{"compound": "MnYCsSe₃", "space_group": "Cmcm, No. 63", "method": "r2SCAN", "magnetization M [Bohr magnetons per atom]": 0.00}